{"formula": "phi-Al₁₀Mn₃", "xc": "DFT-r2SCAN", "sum of the 0 K compliance matrix elements S11 and S12 [1/TPa]": 4.18, "elastic compliance S13 at 0 K [1/TPa]": -1.22, "elastic compliance S33 at 0 K [1/TPa]": 6.76}